Within r²SCAN+rVV10, SnTe2Se6 in C2/m, No. 12 (at 300 K) is found to have a median free path of the heat carriers of 34 nm, a κ-weighted median phonon speed of 1.9 km s⁻¹ and a κ-weighted median phonon relaxation time of 18 ps. Within MS-PBEl, the (110) gallium orthotantalate surface in C2/m, No. 12 (3.6 Å film) is found to have a calculated minimum direct band gap of 4.211 eV. Pd9Zn2Bi in P4/mmm, No. 123 was studied in r2SCAN meta-GGA, where its shear modulus equals 36.7 GPa, its modulus of elasticity equals 102 GPa, its transverse contraction ratio equals 0.39, its theoretical density equals 11.6 g cm⁻³, its bulk modulus equals 159 GPa and its universal anisotropy index A^U equals 1.9. Heusler Co2MnSi was studied in DFT (PBE), where its local spin moment on Mn equals 2.90 μB. When Co2MnSi (Fm-3m) is measured, the ordered moment is 3.6 μB (L21, for Mn).